Simulation summary

We ran r2SCAN+rVV10 on Lu₅Au₂Te₂ [Cmce, no. 64] and found that its ε′(633 nm) is 1.6 and its ε″(633 nm) is 15.
We ran DFT (r2SCAN) on La5PdAg2 [Pbam] and found that its ε′(633 nm) is -9.2 and its ε″(633 nm) is 18.
We ran DFT (r2SCAN) on BaPF [Cmcm, no. 63] and found that its ε′(633 nm) is 0.94 and its ε″(633 nm) is 0.38.
We ran DFT (r2SCAN) on Ba₂MgZn₃In₄ [P-4m2, no. 115] and found that its ε′(633 nm) is -2.6 and its ε″(633 nm) is 19.
We ran DFT (r2SCAN) on LiMg₂Ir [Fm-3m, no. 225] and found that its ε′(633 nm) is -12 and its ε″(633 nm) is 19.
When Y₄Mg₂C [Cmmm, no. 65] is calculated with DFT (r2SCAN), the ε′(633 nm) is 0.29 and the ε″(633 nm) is 15.
When Sc₃AsN [Cmcm, no. 63] is calculated with DFT (r2SCAN), the ε′(633 nm) is 3.5 and the ε″(633 nm) is 9.5.
When PdPtCu₂ [Cmmm, no. 65] is calculated with DFT (r2SCAN), the ε′(633 nm) is -11 and the ε″(633 nm) is 16.
We ran DFT (r2SCAN) on ScMn₃Rh₄ [Im-3m, no. 229] and found that its ε′(633 nm) is -3.7 and its ε″(633 nm) is 18.
When CaTa4Se8 [R-3m] is calculated with DFT (r2SCAN), the ε′(633 nm) is -0.15 and the ε″(633 nm) is 2.3.
When Y₂MgTe₃ [R-3c, no. 167] is calculated with r2SCAN+rVV10, the ε′(633 nm) is 0.70 and the ε″(633 nm) is 4.1.
When Ni₃Bi₄ [C2/m, no. 12] is calculated with DFT (r2SCAN), the ε′(633 nm) is -9.2 and the ε″(633 nm) is 20.
We ran DFT (r2SCAN) on Y₃Co₂Ni [P4/mmm, no. 123] and found that its ε′(633 nm) is 2.7 and its ε″(633 nm) is 17.
We ran r2SCAN+rVV10 on La₄YTe₅ [I4/m, no. 87] and found that its ε′(633 nm) is -0.33 and its ε″(633 nm) is 3.9.
When Bi2Nb3S6 [P63/mcm] is calculated with DFT (r2SCAN), the ε′(633 nm) is 9.0 and the ε″(633 nm) is 11.
When Ca₂Pd₃CuAl₄ [P-4m2, no. 115] is calculated with DFT (r2SCAN), the ε′(633 nm) is -13 and the ε″(633 nm) is 9.2.
When WC-type MoC is calculated with DFT (r2SCAN), the ε′(633 nm) is 21 and the ε″(633 nm) is 15.
When Ti₂Pt₉Cu [P4/mmm, no. 123] is calculated with DFT (r2SCAN), the ε′(633 nm) is 2.9 and the ε″(633 nm) is 41.
When Ac2Ni2Br [R-3m] is calculated with r2SCAN+rVV10, the ε′(633 nm) is -0.14 and the ε″(633 nm) is 12.
We ran DFT (r2SCAN) on Ca₂MgAu₃Ga₄ [P-4m2, no. 115] and found that its ε′(633 nm) is -9.3 and its ε″(633 nm) is 14.
When La₂Ni₄ZnGe₃ [P-4m2, no. 115] is calculated with DFT (r2SCAN), the ε′(633 nm) is -4.4 and the ε″(633 nm) is 16.
We ran DFT (r2SCAN) on ScPd₄Zn₃ [R-3m, no. 166] and found that its ε′(633 nm) is -2.6 and its ε″(633 nm) is 15.
We ran r2SCAN+rVV10 on Co₃RhTe₈ [C2/m, no. 12] and found that its ε′(633 nm) is 3.0 and its ε″(633 nm) is 21.
We ran DFT (r2SCAN) on Sr₂RuRhGe₂ [P-4m2, no. 115] and found that its ε′(633 nm) is 0.43 and its ε″(633 nm) is 14.